First-principles data

Q: What does r²SCAN give for Ga3Pt2Sr3 in No. 63?
A: The CIE L* is 76, the a* (CIELAB colour) is 0.00, the b* is 4 and the chroma C* is 4.

Q: What does r²SCAN give for PtMo12Si3 in No. 47?
A: The CIE L* is 83, the a* (CIELAB colour) is 1, the b* is 1 and the chroma C* is 1.

Task: estimate the r²SCAN result for PtPd6Mg in No. 225.
Answer: CIE L* 87, a* (CIELAB colour) 1, b* 7 and chroma C* 7

Task: estimate the r²SCAN result for Y4GaCBi in No. 63.
Answer: CIE L* 70, a* (CIELAB colour) 5, b* 1 and chroma C* 5

Task: estimate the r²SCAN result for Ta2GeC in No. 160.
Answer: CIE L* 76, a* (CIELAB colour) 3, b* 3 and chroma C* 4

Task: estimate the r²SCAN result for LiTlTeS3 in Cmcm.
Answer: CIE L* 71, a* (CIELAB colour) -2, b* -4 and chroma C* 4

Task: estimate the r²SCAN result for Cu2Pd3La2 in No. 63.
Answer: CIE L* 75, a* (CIELAB colour) 2, b* 2 and chroma C* 3

Q: What does r²SCAN give for La2Al3Ge in Pmm2?
A: The CIE L* is 74, the a* (CIELAB colour) is 4, the b* is 1 and the chroma C* is 4.

Task: estimate the r²SCAN result for ScMgPtAu in F-43m.
Answer: CIE L* 79, a* (CIELAB colour) 11, b* 16 and chroma C* 19

Task: estimate the r²SCAN result for CoLaC2 in No. 76.
Answer: CIE L* 73, a* (CIELAB colour) 3, b* 3 and chroma C* 4

Q: What does r²SCAN give for Ga2Ca3GeSi in No. 44?
A: The CIE L* is 72, the a* (CIELAB colour) is -1, the b* is -3 and the chroma C* is 3.

Q: What does r²SCAN give for AgPd4Y in No. 216?
A: The CIE L* is 80, the a* (CIELAB colour) is 0.00, the b* is -2 and the chroma C* is 2.

Task: estimate the r²SCAN result for Ru2CeSi2 in No. 139.
Answer: CIE L* 77, a* (CIELAB colour) -5, b* 5 and chroma C* 7

Q: What does r²SCAN give for GaNi2Zr2 in No. 71?
A: The CIE L* is 76, the a* (CIELAB colour) is 5, the b* is 1 and the chroma C* is 5.

Task: estimate the r²SCAN result for WPt6Au in P4/mmm.
Answer: CIE L* 87, a* (CIELAB colour) 0.00, b* 1 and chroma C* 1

Task: estimate the r²SCAN result for Ca2MgSn in P4/mmm.
Answer: CIE L* 79, a* (CIELAB colour) -2, b* 1 and chroma C* 2